Computed values

Calculations on Pt2SbTe2 (P6_3/mmc, No. 194) with r²SCAN+rVV10 yield an E_above_hull of 31 meV per atom, a crystal binding energy relative to isolated atoms of 4.42 eV atom⁻¹, an electronic DOS g(EF) of 0.34 per eV per atom, a Sommerfeld constant without mass enhancement of 3.95 mJ/(mol K²), a density ρ of 10.99 g/cm^3 and a formation energy per atom including spin-orbit coupling of -0.384 eV atom⁻¹. Calculations on Li8BaAg4 (I4/mmm, No. 139) with r2SCAN yield an E_above_hull of 18 meV per atom, a crystal binding energy relative to isolated atoms of 2.14 eV atom⁻¹, an electronic DOS g(EF) of 0.37 per eV per atom, a Sommerfeld constant without mass enhancement of 11.3 mJ/(mol K²) and a density ρ of 3.96 g/cm^3. Calculations on Sr2Al3Sn (R-3m, No. 166) with r2SCAN yield an E_above_hull of 100 meV per atom, a crystal binding energy relative to isolated atoms of 3.31 eV atom⁻¹, an electronic DOS g(EF) of 0.43 per eV per atom, a Sommerfeld constant without mass enhancement of 6.00 mJ/(mol K²), a density ρ of 4.19 g/cm^3 and a formation energy per atom including spin-orbit coupling of -0.369 eV atom⁻¹. Calculations on V4GaSn (P4/mmm) with r2SCAN yield an E_above_hull of 34 meV per atom, a crystal binding energy relative to isolated atoms of 4.32 eV atom⁻¹, an electronic DOS g(EF) of 0.81 per eV per atom, a Sommerfeld constant without mass enhancement of 11.46 mJ/(mol K²), a density ρ of 7.13 g/cm^3 and a formation energy per atom including spin-orbit coupling of -0.194 eV atom⁻¹. Calculations on YGaAl2 (Cmcm, No. 63) with r2SCAN yield an E_above_hull of 129 meV per atom, a crystal binding energy relative to isolated atoms of 3.93 eV atom⁻¹, an electronic DOS g(EF) of 0.61 per eV per atom, a Sommerfeld constant without mass enhancement of 5.76 mJ/(mol K²) and a density ρ of 4.30 g/cm^3. Calculations on GaSn2Sb (I-42d, No. 122) with r²SCAN+rVV10 yield an E_above_hull of 82 meV per atom, a crystal binding energy relative to isolated atoms of 3.21 eV atom⁻¹, an electronic DOS g(EF) of 0.007 per eV per atom, a Sommerfeld constant without mass enhancement of 0.068 mJ/(mol K²), a density ρ of 5.59 g/cm^3 and a formation energy per atom including spin-orbit coupling of -0.021 eV atom⁻¹. With r2SCAN, we obtain for Sc2InN (Cmcm, No. 63) an E_above_hull of 80 meV per atom, a crystal binding energy relative to isolated atoms of 5.10 eV atom⁻¹, an electronic DOS g(EF) of 0.34 per eV per atom, a Sommerfeld constant without mass enhancement of 3.20 mJ/(mol K²) and a density ρ of 5.39 g/cm^3. With r2SCAN, we obtain for Sr2Ir4Sn3Sb (P-4m2, No. 115) an E_above_hull of 31 meV per atom, a crystal binding energy relative to isolated atoms of 4.98 eV atom⁻¹, an electronic DOS g(EF) of 0.47 per eV per atom, a Sommerfeld constant without mass enhancement of 11.2 mJ/(mol K²), a density ρ of 10.62 g/cm^3 and a formation energy per atom including spin-orbit coupling of -0.515 eV atom⁻¹. With r2SCAN, we obtain for Ti4AuSiC2 (P-6m2, No. 187) an E_above_hull of 47 meV per atom, a crystal binding energy relative to isolated atoms of 6.06 eV atom⁻¹, an electronic DOS g(EF) of 0.54 per eV per atom, a Sommerfeld constant without mass enhancement of 10.16 mJ/(mol K²), a density ρ of 6.85 g/cm^3 and a formation energy per atom including spin-orbit coupling of -0.810 eV atom⁻¹. Calculations on K3Au5In (Imma) with r2SCAN yield an E_above_hull of 0.0 meV per atom, a crystal binding energy relative to isolated atoms of 2.83 eV atom⁻¹, an electronic DOS g(EF) of 0.28 per eV per atom, a Sommerfeld constant without mass enhancement of 5.94 mJ/(mol K²), a density ρ of 8.65 g/cm^3 and a formation energy per atom including spin-orbit coupling of -0.372 eV atom⁻¹. Calculations on Sc8P3Te3S (R-3m) with r2SCAN yield an E_above_hull of 81 meV per atom, a crystal binding energy relative to isolated atoms of 4.97 eV atom⁻¹, an electronic DOS g(EF) of 0.47 per eV per atom, a Sommerfeld constant without mass enhancement of 16.7 mJ/(mol K²), a density ρ of 4.28 g/cm^3 and a formation energy per atom including spin-orbit coupling of -1.491 eV atom⁻¹. Calculations on SmCoGa5 (P4/mmm, No. 123) with r2SCAN yield an E_above_hull of 8 meV per atom, an electronic DOS g(EF) of 0.26 per eV per atom, a Sommerfeld constant without mass enhancement of 4.27 mJ/(mol K²) and a density ρ of 7.62 g/cm^3. With r2SCAN, we obtain for 4H-Cu (P63/mmc) an E_above_hull of 4 meV per atom, a crystal binding energy relative to isolated atoms of 3.89 eV atom⁻¹, an electronic DOS g(EF) of 0.30 per eV per atom, a Sommerfeld constant without mass enhancement of 0.70 mJ/(mol K²) and a density ρ of 9.22 g/cm^3. In experiments on Cu (Fm-3m), the density is 8933 kg/m³. In experiments on Cu (fcc, Fm-3m), the cohesive energy is 337.6 kJ/mol (heat of sublimation at 298 K) and the Sommerfeld coefficient is 0.695 mJ/(mol K²). With r2SCAN, we obtain for LaY4S6 (Cmcm, No. 63) an E_above_hull of 14 meV per atom, a crystal binding energy relative to isolated atoms of 5.85 eV atom⁻¹, an electronic DOS g(EF) of 0.31 per eV per atom, a Sommerfeld constant without mass enhancement of 8.0 mJ/(mol K²) and a density ρ of 4.54 g/cm^3. Calculations on Y4GaAl (C2/c, No. 15) with r2SCAN yield an E_above_hull of 85 meV per atom, a crystal binding energy relative to isolated atoms of 4.18 eV atom⁻¹, an electronic DOS g(EF) of 0.84 per eV per atom, a Sommerfeld constant without mass enhancement of 11.82 mJ/(mol K²) and a density ρ of 4.47 g/cm^3. Calculations on Ba8Bi3Sb2 (Cmmm) with r²SCAN+rVV10 yield an E_above_hull of 88 meV per atom, a crystal binding energy relative to isolated atoms of 3.51 eV atom⁻¹, an electronic DOS g(EF) of 0.22 per eV per atom, a Sommerfeld constant without mass enhancement of 6.6 mJ/(mol K²), a density ρ of 5.49 g/cm^3 and a formation energy per atom including spin-orbit coupling of -1.116 eV atom⁻¹. With r2SCAN, we obtain for BaPrMn2O5 (P4/mmm, No. 123) an E_above_hull of 0.0 meV per atom, an electronic DOS g(EF) of 0.08 per eV per atom, a Sommerfeld constant without mass enhancement of 1.80 mJ/(mol K²), a density ρ of 6.41 g/cm^3 and a total magnetization excluding 4f moments of 0.00 μB per formula unit. Calculations on Gd2CrN2H2 (I4/mmm, No. 139) with r2SCAN yield an E_above_hull of 0.0 meV per atom, a crystal binding energy relative to isolated atoms of 4.81 eV atom⁻¹, an electronic DOS g(EF) of 0.13 per eV per atom, a Sommerfeld constant without mass enhancement of 2.17 mJ/(mol K²) and a density ρ of 8.19 g/cm^3. Calculations on CuIn2 (Fddd) with r2SCAN yield an E_above_hull of 62 meV per atom, a crystal binding energy relative to isolated atoms of 2.91 eV atom⁻¹, an electronic DOS g(EF) of 0.32 per eV per atom, a Sommerfeld constant without mass enhancement of 2.25 mJ/(mol K²) and a density ρ of 8.23 g/cm^3. With r2SCAN, we obtain for HfZrZn2Ga (Amm2, No. 38) an E_above_hull of 72 meV per atom, a crystal binding energy relative to isolated atoms of 3.96 eV atom⁻¹, an electronic DOS g(EF) of 0.40 per eV per atom, a Sommerfeld constant without mass enhancement of 4.75 mJ/(mol K²), a density ρ of 9.03 g/cm^3 and a formation energy per atom including spin-orbit coupling of -0.394 eV atom⁻¹. With r2SCAN, we obtain for CoNi4Cu5 (C2/m) an E_above_hull of 72 meV per atom, a crystal binding energy relative to isolated atoms of 4.21 eV atom⁻¹, an electronic DOS g(EF) of 0.68 per eV per atom, a Sommerfeld constant without mass enhancement of 16.0 mJ/(mol K²) and a density ρ of 9.23 g/cm^3. With r2SCAN, we obtain for Li2RhNpO6 (P2_1/c, No. 14) an E_above_hull of 107 meV per atom, a crystal binding energy relative to isolated atoms of 5.13 eV atom⁻¹, an electronic DOS g(EF) of 0.16 per eV per atom, a Sommerfeld constant without mass enhancement of 3.7 mJ/(mol K²), a density ρ of 6.93 g/cm^3 and a formation energy per atom including spin-orbit coupling of -2.158 eV atom⁻¹. Calculations on SrCaTiNbO6 (F-43m, No. 216) with r²SCAN+U yield an E_above_hull of 53 meV per atom, an electronic DOS g(EF) of 0.22 per eV per atom, a Sommerfeld constant without mass enhancement of 5.1 mJ/(mol K²) and a density ρ of 4.90 g/cm^3. With r2SCAN, we obtain for SrNiCu2 (R3m, No. 160) an E_above_hull of 13 meV per atom, a crystal binding energy relative to isolated atoms of 3.60 eV atom⁻¹, an electronic DOS g(EF) of 0.44 per eV per atom, a Sommerfeld constant without mass enhancement of 4.12 mJ/(mol K²) and a density ρ of 5.96 g/cm^3.